DFT results

formula	symmetry	experiment	theory	result
CoTeO₄	P2₁/c	-	r2SCAN+U+rVV10	calculated density 6.25 g/cm³; formation energy ΔEcp relative to the most competing phases -77 meV/atom
YbNi intermetallic	Pnma	-	DFT (r2SCAN)	calculated density 9.78 g/cm³; formation energy ΔEcp relative to the most competing phases 5 meV/atom; cohesive energy Ec 3.60 eV atom⁻¹; N(EF) 2.08 per eV per atom
Li3WO3N	Pc	-	DFT (r2SCAN)	calculated density 6.03 g/cm³; formation energy ΔEcp relative to the most competing phases 18 meV/atom; cohesive energy Ec 5.23 eV atom⁻¹
NaAlH4	P3121	NaAlH4 (tetragonal, I41/a): density 1.28 g/cm³	DFT-PBE	calculated density 0.82 g/cm³; formation energy ΔEcp relative to the most competing phases 27 meV/atom; cohesive energy Ec 2.37 eV atom⁻¹
Ca₂YPd intermetallic	Pnma	-	DFT (r2SCAN)	calculated density 3.76 g/cm³; cohesive energy Ec 3.48 eV atom⁻¹; N(EF) 0.817 per eV per atom
cinnabar (HgS)	-	density 8.17 g/cm³ (α (red)); HgS (phase not stated): cohesive energy 391 kJ/mol (heats of formation)	DFT (r2SCAN)	calculated density 7.62 g/cm³; cohesive energy Ec 1.95 eV atom⁻¹
LaCd₂Ge₂ (lanthanum cadmium germanide)	P-3m1	-	DFT-PBEsol	calculated density 7.006 g/cm³; ⟨dNN⟩ 2.778 Å; a-axis length 4.448 Å; c-axis length 7.039 Å; ⟨dNN⟩ (Cd site, 4-fold coordination) 2.730 Å
UCr2Si2	I4/mmm	-	DFT (r2SCAN)	calculated density 7.78 g/cm³; formation energy ΔEcp relative to the most competing phases -118 meV/atom; cohesive energy Ec 4.74 eV atom⁻¹; N(EF) 0.82 per eV per atom
Ag₃PO₄	Ccc2	Ag3PO4 (cubic, P-43n): density 6.37 g/cm³ (298 K)	DFT (r2SCAN)	calculated density 6.37 g/cm³; cohesive energy Ec 4.14 eV atom⁻¹
CuCdV₂O₆ (copper cadmium vanadium oxide)	Immm	-	DFT (r2SCAN)	calculated density 6.25 g/cm³; formation energy ΔEcp relative to the most competing phases 95 meV/atom; cohesive energy Ec 5.11 eV atom⁻¹; N(EF) 0.26 per eV per atom
Si2H5Cl2	P1	-	r2SCAN+D4	calculated density 1.44 g/cm³
LaIrGe₂ (lanthanum iridium germanide)	Cmcm	-	DFT (r2SCAN)	calculated density 9.48 g/cm³; formation energy ΔEcp relative to the most competing phases -24 meV/atom; cohesive energy Ec 5.59 eV atom⁻¹; N(EF) 0.48 per eV per atom